DFT results

Zr3NiIr2Zn2In (Amm2) / r2SCAN / energy above hull: 41 meV/atom / cohesive energy: 5.26 eV/atom / states at Fermi level: 0.60 per eV per atom / unenhanced Sommerfeld coefficient: 12.69 mJ/(mol K²) / density: 10.33 g/cm³ / formation energy with spin-orbit coupling: -0.665 eV/atom